Simulation summary

Q: What does HSE06 give for a neutral missing Pd atom (site 2 of 3) in palladium nickel silicide Pd3NiSi4 (#6) (32-atom cell)?
A: The density of electronic states g(E) within roughly 0.4 eV on either side of the Fermi level is 0.232 states/eV per atom.

Q: What does r²SCAN give for Ta2ZnGa2Al3 (P-4m2)?
A: The shortest Ga–Al bond length is 2.68 Å, the shortest Ta–Al bond length is 2.68 Å and the shortest Zn–Ga bond length is 2.68 Å.

Q: What does r²SCAN give for ScAlTiO5 (Cm)?
A: The formation enthalpy is -3.41 eV per atom.

Q: What does r²SCAN give for K3Cr11S18 (C2/m) (at 600 K)?
A: The median group speed of heat-carrying modes in the direction of best heat conduction is 2.0 km s⁻¹ and the median τ of heat-carrying phonons along the κ_max direction is 2.1 ps.